Simulation summary

[r²SCAN] Y4MgRu2Ag in R-3m, #166: reflectivity for light of wavelength 450 nm = 45 %, reflectivity for light of wavelength 550 nm = 49 %, reflectivity for light of wavelength 633 nm = 48 %, reflectivity for light of wavelength 650 nm = 50 %
[r²SCAN] Ca6Ni2Cu in Immm: reflectivity for light of wavelength 450 nm = 55 %, reflectivity for light of wavelength 550 nm = 57 %, reflectivity for light of wavelength 633 nm = 61 %, reflectivity for light of wavelength 650 nm = 62 %
[r²SCAN] Y6TeS12 in R-3, #148: reflectivity for light of wavelength 450 nm = 25 %, reflectivity for light of wavelength 550 nm = 19 %, reflectivity for light of wavelength 633 nm = 18 %, reflectivity for light of wavelength 650 nm = 19 %
[r²SCAN] Hf3Pd2ZnAl3 in P-62m, #189: reflectivity for light of wavelength 450 nm = 59 %, reflectivity for light of wavelength 550 nm = 54 %, reflectivity for light of wavelength 633 nm = 62 %, reflectivity for light of wavelength 650 nm = 62 %